DFT results

r²SCAN+rVV10 gives Li2BaSn2Te4 (R-3m) a rigidity modulus of 20 GPa and a Young's modulus E of 50 GPa. r2SCAN meta-GGA gives Ba3MgGeN4 (Pnna) a wavenumber ν̃ of the most intense IR line of 454 cm⁻¹, an integrated IR intensity (strongest peak) of 2367 km/mol, a total infrared intensity of 9398 km/mol and a highest polar LO phonon frequency of 633 cm⁻¹.